First-principles data

Compound & Space group & Theory & Result \\
\hline
monoclinic Sr$_{2}$LaSbO$_{6}$ & C2/m, monoclinic & DFT (r2SCAN) & conventional cell volume (Z = 2) 303.8 Å³; volume per atom 15.19 Å³ \\
orthorhombic Au$_{4}$AgIn & Cmmm, orthorhombic & SG4 & volume of the unit cell (Z = 2) 210.9 Å³ \\
monoclinic silver indium telluride & C2/m, monoclinic & PET-OMAD-S (machine-learned potential) & volume of the unit cell (Z = 2) 208.9 Å³ \\
monoclinic Li$_{2}$H$_{8}$AsPC$_{2}$O$_{6}$ & P2$_{1}$, monoclinic & r2SCAN+rVV10 & unit cell volume 401.4 Å³; number of formula units Z 2 \\